Simulation summary

formula  symmetry  functional  remark  result
ScMoMnCo  #99  DFT-LDA  doubtful  unit cell volume 53.34 Å³; number of atoms in the cell 4
Pb2GeSn  Pmm2  DFT (PBE)  -  unit cell volume (8 atoms) 292.3 Å³